Simulation summary

1. K2Co2Zn4O7 (potassium cobalt zinc oxide) (Pnnm, No. 58): PBE+U unit cell volume (30 atoms) 409.8 Å³
2. Be4P2S (P42/nmc, No. 137): r2SCAN+rVV10 volume of the conventional unit cell 188.9 Å³, number of atoms in the cell 14